PdTe2 (P-3m1)
functional: r²SCAN
conventional cell volume (3 atoms): 75.15 Å³

MoSTe (P63mc)
functional: PBE+D3(BJ)
conventional cell volume (6 atoms): 121.6 Å³

layered alpha-LiAlO2
functional: PET-OMAD-S (machine-learned potential)
cell volume (hexagonal axes, 12 atoms): 96.46 Å³
volume per atom: 8.039 Å³

PbSe (Cmcm)
functional: GFN1-xTB (tight binding)
cell volume: 209.3 Å³
number of formula units Z: 4

GaAlSb2 (P-4m2)
functional: HSE06
cell volume V (4 atoms): 116.5 Å³

ZrSiO4 (P21)
functional: GGA-PBEsol
volume of the unit cell: 119.7 Å³
number of atoms in the cell: 12

InAu3Se2 (Pmma)
functional: GGA-PBEsol
volume of the conventional unit cell (Z = 2): 324.5 Å³

B5P3As2 (R3m)
functional: LDA
conventional cell volume (hexagonal axes): 362.1 Å³
number of formula units Z: 3

AgCu4NiSn2 (Pmm2)
functional: PET-OMat-S (machine-learned potential)
volume of the unit cell: 120.0 Å³
number of atoms in the cell: 8
volume per atom: 14.99 Å³

LuCo2Ge2 (I4/mmm)
functional: GGA-PBEsol
unit-cell volume (Z = 2): 148.1 Å³

Na2AgTaS4 (I-42m)
functional: r2SCAN+rVV10
conventional cell volume (Z = 2): 411.2 Å³
volume per atom: 25.70 Å³

PtRhO2 (R-3m)
functional: r²SCAN
unit cell volume (hexagonal axes, 12 atoms): 142.4 Å³

CsNaPH (P3m1)
functional: r²SCAN
cell volume (Z = 1): 110.2 Å³

GeO2 (Pna21)
functional: HISS
unit cell volume (Z = 4): 195.0 Å³

Fe2NiPd (Cmmm)
functional: EAM (force field)
unit cell volume: 100.1 Å³
number of atoms in the cell: 8
volume per atom: 12.51 Å³

BaIr2S4 (P21/m)
functional: r²SCAN
unit-cell volume (14 atoms): 315.4 Å³